Formula & Space group & Theory & Result \\
\hline
Ti2GaN & P63/mmc & r²SCAN & resistivity times mean free path along worst axis 16.1 ×10⁻¹⁶ Ω m² \\
Mn3Pd7Cu2 & Fmmm & r²SCAN & resistivity times mean free path along worst axis 17.9 ×10⁻¹⁶ Ω m² \\
tetragonal intermetallic Sc$_4$PtAg$_3$ & P4/mmm & r²SCAN & resistivity times mean free path along worst axis 11.9 ×10⁻¹⁶ Ω m² \\
hexagonal Sc$_3$PdGa$_3$Ge$_2$ (scandium palladium gallium germanide) & P$\bar{6}$2m & r²SCAN & resistivity times mean free path along worst axis 26.8 ×10⁻¹⁶ Ω m² \\
CaMg14Si & Amm2 & r²SCAN & resistivity times mean free path along worst axis 19.6 ×10⁻¹⁶ Ω m² \\
trigonal Eu$_3$O(OH)$_4$ & P$\bar{3}$m1 & r2SCAN+rVV10 & resistivity times mean free path along worst axis 915 ×10⁻¹⁶ Ω m²; spin polarisation of current 76 % \\
Zr2CSe & R-3m & r²SCAN & resistivity times mean free path along worst axis 159 ×10⁻¹⁶ Ω m² \\
orthorhombic intermetallic Mg$_5$Au & Cmmm & r²SCAN & resistivity times mean free path along worst axis 13.6 ×10⁻¹⁶ Ω m² \\